Simulation summary

BaAsSe3 (space group P21/c), Se vacancy, site 4e at 0.36 0.5 0.27 by r2SCAN+rVV10 with HSE06 band edges (remark: further charges may be stable) => unpaired electrons (charge +1) 1, unpaired electrons (charge 0) 0.00
Sr<sub>4</sub>As<sub>2</sub>O (space group I4/mmm), N<sub>O</sub> defect by r2SCAN+rVV10 with HSE06 band edges (remark: further charges may be stable) => unpaired electrons (charge 0) 1, unpaired electrons (charge -1) 0.00
L12 ScRh<sub>3</sub>(100)/tetragonal strontium disulfide (001) stack by r2SCAN+rVV10 (remark: this method failed a lab check: work of separation) => work of separation 3.31 J/m²
MgAg<sub>5</sub>Zn<sub>4</sub> (space group P4/mmm) by r²SCAN => wavelength (dip in reflectance) 410 nm, reflectance (dip in reflectance) 58 %
GdOF (space group P4/nmm) by SevenNet-l3i5+D3(BJ) (machine-learned potential) => lowest optical phonon at the zone centre (negative if imaginary) 79.32 cm⁻¹
FrAmTe<sub>2</sub> (space group R-3m) by r2SCAN+rVV10 => nearest neighbours (Am–Te) 3.16 Å, nearest neighbours (Fr–Te) 3.88 Å
Ca<sub>2</sub>Ni<sub>5</sub>Zn<sub>12</sub> (space group R-3m) by r²SCAN => states at the Fermi level 0.47 per eV per atom
WGeSi (space group Fdd2) by PET-OMAD-S (machine-learned potential) => lowest optical phonon at the zone centre (negative if imaginary) 135.1 cm⁻¹
Cd2ZnSSe2 (space group P3m1), (11-20) surface, 10.3 Å film by r2SCAN+D4 => surface electron affinity 4.08 eV
Na3CdIn3Br8 (space group R-3m) by r2SCAN+rVV10 => volume 31.5 Å³ per atom
YSc2Zn2 (space group P4/mbm) by r²SCAN => permittivity at 633 nm (ε1) -6.1, permittivity at 633 nm (ε2) 10
Ba<sub>2</sub>FeSbS<sub>5</sub>(100) surface (space group Pnma), S-terminated, with Sb beneath, from the bulk band edges by r2SCAN+rVV10 => surface ionization energy 5.83 eV
Co<sub>2</sub>CrSi (space group Fm-3m) by r²SCAN => density 7.53 g/cm³, energy above competing phases -32 meV/atom, cohesive energy 4.72 eV/atom, states at Fermi level 0.51 per eV per atom
CeCuMgS<sub>3</sub> (space group P2<sub>1</sub>/m) by r²SCAN => effective density of valence states at 300 K 5.9e+20 per cm³, distance to the next valence band of its spin 0.00 eV, distance to the valence top of the other spin 0.50 eV
IrCo<sub>8</sub>(001) surface (space group I4/mmm), 5.3 Å thick film by r²SCAN => net magnetic moment 1.84 μB per atom
Pd<sub>6</sub>CuAu<sub>2</sub>Zn<sub>3</sub> (space group Cmmm) by GGA-PBEsol => mean distance from Cu to its 12 nearest neighbours 2.784 Å
Cs<sub>2</sub>PbFeCl<sub>6</sub> (space group Immm) by r2SCAN+U+rVV10 => formation energy -1.74 eV per atom
NaAgIrF6 (space group P-31c) by r²SCAN => mean Bader basin volume (Na) 8.3 Å³, mean Bader basin volume (Ag) 20.2 Å³, mean Bader basin volume (Ir) 12.5 Å³, mean Bader basin volume (F) 15.0 Å³
LaAuIn<sub>2</sub>Si (space group Imm2) by HISS => calculated band gap 0.00 eV
MoOCl3 (space group P21/c) by r2SCAN+U+rVV10 => elastic constant (C46) -2.2 GPa
NiNbP<sub>2</sub> (space group P6<sub>3</sub>/mmc) by SevenNet-l3i5 (machine-learned potential) => shear modulus (Hill average) 91.45 GPa, Young's modulus (Hill average) 240.2 GPa, elastic constant C11 283.8 GPa, elastic constant C12 142.1 GPa, elastic constant C13 183.8 GPa, elastic constant C33 386.1 GPa
CrVO4-type indium phosphate, In-site Nd by r2SCAN with HSE06 band edges => zero phonon line (electron capture at charge +1) 3.61 eV, relaxation energy (electron capture at charge +1) 1.54 eV, mean phonon energy (electron capture at charge +1) 83 meV, classical barrier to nonradiative capture (electron capture at charge +1) 0.70 eV, emission peak if radiative (electron capture at charge +1) 2.07 eV, emission width at 300 K (electron capture at charge +1) 0.87 eV
Zr3Ti3Sn2Si (space group P-62m) by PET-OMAD-S (machine-learned potential) => volume 19.3 Å³ per atom
NbRhP (space group Pnma) by r²SCAN => field gradient Vzz (P) 1.52 ×10²¹ V/m², field gradient's asymmetry (P) 0.38